First-principles data

SrGeB₂O₆ in No. 148 by r2SCAN → net magnetic moment 0.00 μB per formula unit
NbVO2F6 in Amm2 by r²SCAN+rVV10 → net moment 0.00 μB/formula unit
hP12-WB₂ by r2SCAN → total magnetic moment 0.00 μB per formula unit
AlCd₂₂Gd₆ in No. 225 by PBE+U (remark: another spin order may be lower) → net magnetic moment 44.89 μB/formula unit
CrCoNaF₆ in No. 102 by PBE+U (remark: another spin order may be lower) → net magnetic moment 6.00 μB per formula unit
delafossite FeCuO₂ in No. 166 by r²SCANh (remark: the magnetic order is undecided) → net magnetic moment 0.00 μB/formula unit
Ca₂SrSbI₃ in No. 123 by r2SCAN → magnetic moment per formula unit 0.00 μB
KBi3O5 in Pc by PBEsol → total magnetic moment 0.00 μB/formula unit
C₁₆H₂₀Cl₂FeMnN₆O₂ in No. 2 by r²SCAN+rVV10 → net magnetic moment 5.00 μB per formula unit
Sb2S3 in Fd-3m by HSE06+D3 → net magnetic moment 0.00 μB per formula unit
Ag₂SiO₃ in No. 36 by r2SCAN → magnetic moment 0.00 μB per formula unit
PtBrCl in No. 2 by HSE06+D3 → total spin moment per formula unit 0.00 μB